Calculated properties

intermetallic Mg7Pd2Zn2 (space group C2/m, #12) by r2SCAN meta-GGA -> small-sphere absorption in water over the 400–700 nm range 14 μm²/μm³, small-sphere absorption in water over the 700–1350 nm range 3.1 μm²/μm³
intermetallic Ti2VIn (space group P4/mmm, #123) by r2SCAN meta-GGA -> small-sphere absorption in water over the 400–700 nm range 10 μm²/μm³, small-sphere absorption in water over the 700–1350 nm range 4.7 μm²/μm³
Y4ScZn5 (space group P4/mmm) by r2SCAN meta-GGA -> small-sphere absorption in water over the 400–700 nm range 16 μm²/μm³, small-sphere absorption in water over the 700–1350 nm range 6.7 μm²/μm³
Sr2Al7Ge (space group P4mm) by r2SCAN meta-GGA -> small-sphere absorption in water over the 400–700 nm range 11 μm²/μm³, small-sphere absorption in water over the 700–1350 nm range 4.5 μm²/μm³
Y2Cu2Sn (space group Immm) by r2SCAN meta-GGA -> small-sphere absorption in water over the 400–700 nm range 22 μm²/μm³, small-sphere absorption in water over the 700–1350 nm range 5.4 μm²/μm³
intermetallic Rh2Au2Zn3 (space group R-3m, #166) by r2SCAN meta-GGA -> small-sphere absorption in water over the 400–700 nm range 17 μm²/μm³, small-sphere absorption in water over the 700–1350 nm range 5.0 μm²/μm³
intermetallic Nb6IrSn (space group Pm-3, #200) by r2SCAN meta-GGA -> small-sphere absorption in water over the 400–700 nm range 11 μm²/μm³, small-sphere absorption in water over the 700–1350 nm range 2.6 μm²/μm³
scandium cobalt platinum carbide Sc2CoPtC (space group P4/mmm, #123) by r2SCAN meta-GGA -> small-sphere absorption in water over the 400–700 nm range 19 μm²/μm³, small-sphere absorption in water over the 700–1350 nm range 5.5 μm²/μm³
Hf2NbCu (space group P4/mmm) by r2SCAN meta-GGA -> small-sphere absorption in water over the 400–700 nm range 17 μm²/μm³, small-sphere absorption in water over the 700–1350 nm range 4.7 μm²/μm³
intermetallic Sc4ZrGa5 (space group P4/mmm, #123) by r2SCAN meta-GGA -> small-sphere absorption in water over the 400–700 nm range 13 μm²/μm³, small-sphere absorption in water over the 700–1350 nm range 6.6 μm²/μm³
gold gallium silicide Au8GaSi2 (space group C2/m, #12) by r2SCAN meta-GGA -> small-sphere absorption in water over the 400–700 nm range 16 μm²/μm³, small-sphere absorption in water over the 700–1350 nm range 2.5 μm²/μm³
Zr2Pd4Au3 (space group C2/m) by r2SCAN meta-GGA -> small-sphere absorption in water over the 400–700 nm range 11 μm²/μm³, small-sphere absorption in water over the 700–1350 nm range 5.3 μm²/μm³
actinium protactinium nickel silicide AcPaNi2Si2 (space group P-3m1, #164) by r2SCAN meta-GGA -> small-sphere absorption in water over the 400–700 nm range 16 μm²/μm³, small-sphere absorption in water over the 700–1350 nm range 5.0 μm²/μm³
europium iron phosphide EuFe4P12 (space group Im-3, #204) by r2SCAN meta-GGA -> small-sphere absorption in water over the 400–700 nm range 4.0 μm²/μm³, small-sphere absorption in water over the 700–1350 nm range 2.0 μm²/μm³
intermetallic Ca2LaMg (space group P4mm, #99) by r2SCAN meta-GGA -> small-sphere absorption in water over the 400–700 nm range 35 μm²/μm³, small-sphere absorption in water over the 700–1350 nm range 5.4 μm²/μm³
Ti8C3P2N3 (space group P-3m1, #164) by r2SCAN meta-GGA -> small-sphere absorption in water over the 400–700 nm range 19 μm²/μm³, small-sphere absorption in water over the 700–1350 nm range 4.4 μm²/μm³
ordered CaCu2Ge0.5Si1.5 (space group P-4m2, #115) by r2SCAN meta-GGA -> small-sphere absorption in water over the 400–700 nm range 25 μm²/μm³, small-sphere absorption in water over the 700–1350 nm range 5.3 μm²/μm³
yttrium gold aluminum germanide Y2AuAl6Ge4 (space group R-3m, #166) by r2SCAN meta-GGA -> small-sphere absorption in water over the 400–700 nm range 11 μm²/μm³, small-sphere absorption in water over the 700–1350 nm range 6.7 μm²/μm³
intermetallic PdPt3Al4 (space group R3, #146) by r2SCAN meta-GGA -> small-sphere absorption in water over the 400–700 nm range 14 μm²/μm³, small-sphere absorption in water over the 700–1350 nm range 3.3 μm²/μm³
NiV2Se4 (space group C2/m) by r2SCAN meta-GGA -> small-sphere absorption in water over the 400–700 nm range 12 μm²/μm³, small-sphere absorption in water over the 700–1350 nm range 4.8 μm²/μm³
intermetallic YPd2Zn5 (space group Immm, #71) by r2SCAN meta-GGA -> small-sphere absorption in water over the 400–700 nm range 24 μm²/μm³, small-sphere absorption in water over the 700–1350 nm range 2.6 μm²/μm³
intermetallic La2Au2Bi (space group P4/mbm, #127) by r2SCAN+rVV10 -> small-sphere absorption in water over the 400–700 nm range 17 μm²/μm³, small-sphere absorption in water over the 700–1350 nm range 5.5 μm²/μm³
Sc2GaSi (space group P21/m) by r2SCAN meta-GGA -> small-sphere absorption in water over the 400–700 nm range 15 μm²/μm³, small-sphere absorption in water over the 700–1350 nm range 8.1 μm²/μm³
titanium chromium platinum nitride Ti2CrPtN (space group P4/mmm, #123) by r2SCAN meta-GGA -> small-sphere absorption in water over the 400–700 nm range 12 μm²/μm³, small-sphere absorption in water over the 700–1350 nm range 5.1 μm²/μm³